Simulation summary

crystal, symmetry, theory, remark, net magnetic moment [μB per formula unit]
Co₂Cu₃Al₄, "Pmmm, #47", DFT (PBEsol), another spin order may be lower, 2.60
La₂ScFeO₆, "P4/mmm, #123", DFT (LDA), another spin order may be lower, 2.24
MgFe₂O₃, "Immm, #71", DFT (LDA), another spin order may be lower, 7.96
argutite (GeO₂), -, r2SCANh, -, 0.00
Ag₂MnI₄, "I-42m, #121", r2SCAN+U, -, 0.00
antiferroelectric PbZrO₃, -, PBE0, -, 0.00
2-MnP₄, -, revTPSS, -, 0.00
RbCrGeO₄, "P6₃, #173", PBE+U, -, 0.00
NbW8, I4/mmm, DFT (r2SCAN), -, 0.00
ScPt6Bi2, I4mm, DFT (r2SCAN), -, 0.00
Sc5TiCo6, Cmmm, DFT (r2SCAN), -, 1.85
layered perovskite Rb₂MgF₄, -, r2SCAN+rVV10, -, 0.00
Li₂W₅S₁₂, "P2, #3", r2SCAN+rVV10, -, 0.00
HfTe₅, "Cmcm, #63", DFT (r2SCAN), -, 0.00
NiCoSe₄, "P2/m, #10", r2SCAN+rVV10, -, 0.00
YNiSb₂, "P4/nmm, #129", DFT (r2SCAN), -, 0.00